When a neutral N vacancy defect (VN) (site 2 of 4) in In3AlN4 (Pmn21, #31) (vs. pure elements, 32 atoms/cell) is calculated with PBEsol, the E_f is 2.24 eV.
We ran PBEsol on a neutral Pt-on-Co antisite (next to 2 Co, 6 Ni and 4 Pt) in Co3Pt2Ni3 (P-4m2) (32-atom cell, from the pure elements) and found that its E_f is 0.00 eV.
When a neutral Ru vacancy defect (VRu) (site 2 of 2) in LaBiRu2O6 (R3, #146) (vs. pure elements, 30 atoms/cell) is calculated with SevenNet-l3i5 (machine-learned potential) (remark: doubtful: the cell, or its vacuum, may be too small for this result), the E_f is -1.22 eV.
We ran r²SCAN on a neutral O vacancy (site 2 of 4) in BaGa4O7 (C2/c) (24-atom cell, from the pure elements) and found that its E_f is 4.52 eV.
When a neutral N vacancy defect (VN) (site 3 of 5) in Ga2Al4N5As (Cm, #8) (vs. pure elements, 24 atoms/cell) is calculated with PET-OMAD-S (machine-learned potential), the E_f is 2.48 eV.
When a neutral Te vacancy defect (VTe) in Tl7Ag36Te22 (Fm-3m, #225) (under Te-rich conditions, 48i site with fractional coordinates 0.5, 0.16, 0.16) is calculated with r²SCAN+rVV10, the E_f is 1.58 eV.
We ran r²SCAN on a neutral Sn vacancy in Ba4SnP (P4/mmm) (24-atom cell, from the pure elements) and found that its E_f is 2.89 eV.
When a neutral O vacancy defect (VO) in LiSm2IrO6 (P21/c, #14) (O-rich) is calculated with r²SCAN, the E_f is 3.64 eV.